Calculated properties

## Rb2AgBSe4 (Cm)
r2SCAN+rVV10 results
density ρ: 4.21 g/cm^3
formation energy with respect to competing phases: 119 meV/atom
cohesive energy: 3.35 eV atom⁻¹

## Ni5Si3Sr2 (Ibam)
r2SCAN+rVV10 results
density ρ: 5.78 g/cm^3
formation energy with respect to competing phases: 163 meV/atom
cohesive energy: 4.67 eV atom⁻¹
N(EF): 0.73 per eV per atom

## HSZr (P-6m2)
r2SCAN meta-GGA results
density ρ: 5.36 g/cm^3
formation energy with respect to competing phases: 137 meV/atom
cohesive energy: 4.83 eV atom⁻¹
N(EF): 0.53 per eV per atom

## NSeU (R-3m)
r2SCAN meta-GGA results
density ρ: 8.83 g/cm^3
formation energy with respect to competing phases: 46 meV/atom
cohesive energy: 5.86 eV atom⁻¹
N(EF): 0.53 per eV per atom

## O4VYb (Cmcm)
r2SCAN meta-GGA results
density ρ: 5.53 g/cm^3
formation energy with respect to competing phases: 60 meV/atom
cohesive energy: 6.01 eV atom⁻¹

## spinel CdGa2O4 (Fd-3m)
r2SCAN meta-GGA results
density ρ: 6.57 g/cm^3
formation energy with respect to competing phases: -12 meV/atom
cohesive energy: 4.45 eV atom⁻¹
measured: density 6.62 g/cm³ (spinel, X-ray density)

## As7Rb3 (P21)
r2SCAN+rVV10 results
density ρ: 3.91 g/cm^3
formation energy with respect to competing phases: 32 meV/atom
cohesive energy: 2.82 eV atom⁻¹

## Co2FeMn (P4/mmm)
r2SCAN meta-GGA results
density ρ: 8.27 g/cm^3
N(EF): 0.32 per eV per atom

## KNbO5Si (P41)
DFT-LDA results
density ρ: 3.42 g/cm^3

## BaBi2Te4 (R-3m)
rev-vdW-DF2 results
density ρ: 6.80 g/cm^3

## Y4Rh7Ge6 (C2/m)
r2SCAN meta-GGA results
density ρ: 8.28 g/cm^3
formation energy with respect to competing phases: 56 meV/atom
cohesive energy: 5.52 eV atom⁻¹
N(EF): 0.38 per eV per atom

## P2SeY3 (Immm)
r2SCAN meta-GGA results
density ρ: 4.86 g/cm^3
formation energy with respect to competing phases: -2 meV/atom
cohesive energy: 5.62 eV atom⁻¹
N(EF): 0.25 per eV per atom

## Sn5Sr3 (P-62m)
r2SCAN meta-GGA results
density ρ: 5.43 g/cm^3
formation energy with respect to competing phases: 30 meV/atom
cohesive energy: 3.32 eV atom⁻¹
N(EF): 0.40 per eV per atom

## CaLa5Al2 (Amm2)
r2SCAN meta-GGA results
density ρ: 5.27 g/cm^3
cohesive energy: 3.83 eV atom⁻¹
N(EF): 1.078 per eV per atom

## AgAuCl4 (C2/c)
optB86b-vdW results
density ρ: 5.11 g/cm^3
formation energy with respect to competing phases: -43 meV/atom

## ScVB4 (Immm)
r2SCAN meta-GGA results
density ρ: 4.39 g/cm^3
formation energy with respect to competing phases: 36 meV/atom
cohesive energy: 6.42 eV atom⁻¹
N(EF): 0.16 per eV per atom